DFT results

## Ga4GeLiO8 (space group F-43m)
G₀W₀@r2SCAN results
quasiparticle band narrowing at the Fermi energy (G₀W₀ on top of r²SCAN): -4 %
G0W0 occupied bandwidth (r2SCAN starting point): 2.32 eV
G_0W_0(r²SCAN) QP spectral weight Z at the Fermi energy: 0.56